First-principles data

Sc5Pb3 in P63/mcm was studied in vdW-DF2, where its net spin moment equals 0.0 μB per atom.
VMnFeSi in F-43m was studied in r²SCAN, where its shear modulus equals 174 GPa and its Young modulus equals 431 GPa.
Cd2Sn2As3P in C2 was studied in r²SCAN+rVV10, where its electron mass in a direction 5° away from the perpendicular to the b–c plane equals 0.024 m_0, its electron effective mass at 5° from the c axis equals 0.032 m_0 and its me* along b equals 0.034 m_0.
Within PBEsol, Mn5Ge in R32 (remark: not the ground state) is found to have a lowest q = 0 optical phonon frequency ν_opt (minus sign if imaginary) of 99.35 cm-1.
Within r²SCAN+U, CoSb2O6 in P-31m (temp. 300 K) is found to have a κ_lat of 12 W/m·K, an isotopically pure κph of 12 W/m·K, a lattice thermal conductivity κL for 100 nm grains of 7.4 W/m·K, a thermal diffusivity due to phonons of 4.7 mm²/s, an isochoric heat capacity Cv of 2.60 MJ/(m³ K) and a heat-capacity-weighted anharmonic linewidth (% of frequency) of 1.0.
Fm-3m Rh2P(111) on P-3m1 MgBe2N2(0001) was studied in r²SCAN+rVV10, where its closest atomic contact across the interface equals 2.30 angstrom and its dipole potential step across the interface equals 0.88 eV.
Within PBEsol, TbPtC2 in Amm2 is found to have a near-Fermi-level density of states (DOS, window half-width ≈ 0.2 eV) of 1.904 states/eV per atom, an average electron speed at the Fermi level of 0.689 10⁵ m/s, a spin polarisation of the electronic states near the Fermi level of -89.99 % and a highest spin magnetic moment among all atomic sites of 5.740 μ_B.
Within r²SCAN, Sr2Cu15Ga2 in R-3m is found to have a resistivity–mean free path product along the worst axis of 14.8 ×10⁻¹⁶ Ω m².